Simulation summary

formula	theory	remark	result
Pb2O3(100) covered by AlGaAs2(100) [zincblende (110)]	r2SCAN+rVV10	-	interfacial work of separation 1.40 J/m^2; closest atomic contact across the interface 1.76 Å; interface dipole 0.91 eV
P63/mmc Pt2B(0001) on P63/mmc Hf(0001)	r2SCAN+rVV10	-	interfacial work of separation 4.70 J/m^2; closest atomic contact across the interface 2.62 Å; contact potential difference (CPD) 0.695 eV
Co3O4(100) covered by perovskite CaSnO3(010)	r2SCAN+rVV10	-	interfacial work of separation 2.65 J/m^2; closest atomic contact across the interface 1.78 Å; interface dipole -0.964 eV
CdAs2(100) covered by hexagonal BN(0001)	r2SCAN+rVV10	-	interfacial work of separation 0.295 J/m^2; closest atomic contact across the interface 3.16 Å; interface dipole -0.973 eV
Im-3m W(100) on P-6m2 WC(10-10)	r2SCAN+rVV10	-	interfacial work of separation 5.87 J/m^2; closest atomic contact across the interface 2.03 Å; contact potential difference (CPD) -1.08 eV
TiC(100) covered by WTe2(001)	r2SCAN+rVV10	-	interfacial work of separation 0.541 J/m^2; closest atomic contact across the interface 2.97 Å; contact potential difference (CPD) -0.140 eV
W(110)/scheelite-type BaWO4(001) stack	r2SCAN+rVV10	this method failed a lab check: a work of adhesion's change between two substrates	interfacial work of separation 1.34 J/m^2; work of adhesion W_ad (at most 2γ_metal) 1.34 J/m^2; equilibrium wetting angle θ_eq 131 °
K(110) covered by Li(110), lattice match 2	r2SCAN+rVV10	-	interfacial work of separation 0.478 J/m^2; closest atomic contact across the interface 3.43 Å; contact potential difference (CPD) 0.794 eV
ScPd3(111) covered by Ta2GaC(0001)	r2SCAN+rVV10	-	interfacial work of separation 4.42 J/m^2; closest atomic contact across the interface 2.56 Å; contact potential difference (CPD) 0.502 eV
CaUO4(01-12) covered by PtCoO2(0001)	r2SCAN+rVV10	this method failed a lab check: work of separation	interfacial work of separation 2.39 J/m^2
GeSe(100) covered by NbIr(101)	r2SCAN+rVV10	this method failed a lab check: work of separation	interfacial work of separation 2.01 J/m^2
SrIn2P2(10-10) covered by InS(010)	r2SCAN+rVV10	-	interfacial work of separation 0.70 J/m^2; closest atomic contact across the interface 2.56 Å; interface dipole 2.66 eV
AlAs(100) covered by Te(10-10)	r2SCAN+rVV10	-	interfacial work of separation 1.34 J/m^2; closest atomic contact across the interface 2.56 Å; interface dipole -1.09 eV
Fm-3m TiN(100) on Pnma GeSe(100)	r2SCAN+rVV10	this method failed a lab check: work of separation	interfacial work of separation 0.81 J/m^2
F-43m TiPtGe(110) on I-42d CuInTe2(110)	r2SCAN+rVV10	-	interfacial work of separation 2.01 J/m^2; closest atomic contact across the interface 2.39 Å; interface dipole -0.0264 eV
BeAl2O4(100) covered by Ta(100)	r2SCAN+rVV10	this method failed a lab check: work of separation	interfacial work of separation 2.30 J/m^2
Fm-3m CaF2(111) on Fm-3m RbCl(100)	r2SCAN+rVV10	-	interfacial work of separation 0.25 J/m^2; closest atomic contact across the interface 2.91 Å; interface dipole 0.65 eV
WS2(0001) covered by Na(110)	r2SCAN+rVV10	this method failed a lab check: work of separation	interfacial work of separation 0.59 J/m^2
AlN(10-10) covered by hexagonal Si3N4(11-20)	r2SCAN+rVV10	-	interfacial work of separation 1.78 J/m^2; closest atomic contact across the interface 1.60 Å; interface dipole 2.76 eV
AlInP2(100) [zincblende (110)] covered by Fe(110)	r2SCAN+rVV10	this method failed a lab check: work of separation	interfacial work of separation 2.84 J/m^2
Cmmm Nb5B6(010) on Pn-3m Cu2O(111)	r2SCAN+rVV10	this method failed a lab check: work of separation	interfacial work of separation 3.99 J/m^2
NiO(100) covered by fcc Co(111)	r2SCAN+rVV10	this method failed a lab check: work of separation	interfacial work of separation 1.89 J/m^2
LiAlSi(100) covered by CaSe(100)	r2SCAN+rVV10	-	interfacial work of separation 1.25 J/m^2; closest atomic contact across the interface 2.48 Å; interface dipole -1.33 eV
Fm-3m Rb2SnCl6(110) on Pm-3m SrTiO3(110)	r2SCAN+rVV10	-	interfacial work of separation 0.289 J/m^2; closest atomic contact across the interface 2.69 Å; interface dipole -0.232 eV